Q: What does PBEsol give for BeAlSiP$_{3}$ in Cc, #9?
A: The ΔE$_{f}$ is -0.42 eV atom⁻¹.

Q: What does PET-OMat-S (machine-learned potential) give for Ti$_{2}$CuPb in P4/mmm, #123 (remark: without LO-TO splitting)?
A: The ω$_{max}$(Γ) is 269 cm-1.